Simulation summary

formula  space group  case  functional  result
tetragonal GaPd5Y  P4/mmm  -  r2SCAN  Y 4d electron count per atom (filled states) 2.0; occupied Y 4d band center relative to the Fermi level -2.64 eV; Pd 4d electron count per atom (filled states) 9.3; occupied Pd 4d band center relative to the Fermi level -2.54 eV; Ga 4s electron count per atom (filled states) 1.1; occupied Ga 4s band center relative to the Fermi level -6.96 eV
CaAl2As2  R-3m  +3.6% shear strain between [1-100] and [11-20]  LDA  strain energy 4.632 meV atom⁻¹; tangential stress 1.835 GPa
RbCuO2  Cmcm  (010) surface, ending in Rb over 2 O, from the bulk band edges  HSE06  surface ionization energy 4.39 eV
triclinic SnRb2Te2Se  P-1  -  r2SCAN+rVV10  V/N 40.7 Å³/atom
orthorhombic Sr2Si  Pnma  -  a photodiode's simulation (drift-diffusion, with HSE06's gap and carriers and r2SCAN's spectrum)  photodiode cut-off frequency 18.44 GHz; bandwidth-efficiency product (BEP) 17.29 GHz; saturation photocurrent per unit area 9910.1 A/cm²
triclinic C8HCsN4O2  P-1  -  r2SCAN+rVV10  elastic constant C11 29.3 GPa; elastic constant C12 15.9 GPa; elastic constant C13 12.3 GPa; elastic constant C22 17.8 GPa; elastic constant C23 11.7 GPa; elastic constant C33 37.7 GPa
monoclinic InSbBr6  C2  -  HSE06  calculated minimum direct band gap 3.35 eV; calculated band-gap energy (incl. SOC) 2.81 eV; calculated SOC-corrected minimum direct gap 3.25 eV
monoclinic TlGeICl2  Cm  -  HSE06  calculated band gap Eg 1.15 eV
tetragonal PtScBa  P4/nmm  -  r2SCAN+rVV10  V/N 30.6 Å³/atom
tetragonal AlGa3P4  I-42m  H in an interstitial position  r2SCAN with HSE06 band edges  trap level Et − Ev (−/+) 1.26 eV; trap depth Ec − Et (−/+) 1.02 eV
rhombohedral ScAsTe3  R3m  temperature: 300  Boltzmann equation in PET-MAD, on a structure that the potential relaxed and DFT didn't  average lattice thermal conductivity at 300 K from the Boltzmann transport equation with a machine-learned potential 1.86 W/m·K; lattice thermal conductivity along the most conductive direction at 300 K from the Boltzmann transport equation with a machine-learned potential 2.49 W/m·K; lattice thermal conductivity along the least conductive direction at 300 K (BTE, machine-learned potential) 0.59 W/m·K; κL,max/κL,min at 300 K (MLIP, BTE) 4.22; orientation-averaged phonon thermal conductivity at 300 K excluding phonon-isotope scattering (BTE with MLIP force constants) 1.87 W/m·K; average fractional linewidth Γ/ω at T = 300 K from the phonon BTE with an ML potential 3.25 %
trigonal AlBiTeO6  P-31c  electron carriers  HSE06 + SOC  thermopower S with 1e+18 carriers/cm³ at 300 K -402 μV K⁻¹; thermopower S with 1e+19 carriers/cm³ at 300 K -211 μV K⁻¹; thermopower S with 1e+20 carriers/cm³ at 300 K -74 μV K⁻¹; thermopower S with 1e+21 carriers/cm³ at 300 K -45 μV K⁻¹